First-principles data

| Crystal | Symmetry | Case | Functional | Remark | one-third of the trace of the high-frequency dielectric tensor | Direction-averaged n(0) |
|---|---|---|---|---|---|---|
| monoclinic AgGaSe2O8 | C2/m | (001) plane strained biaxially by -3%, remaining dimensions unchanged | DFT (PBEsol) | doubtful | 3.849 | 1.962 |
| monoclinic Sr2P2O2S3 | C2/m | - | DFT (PBEsol) | doubtful | 11.15 | 3.338 |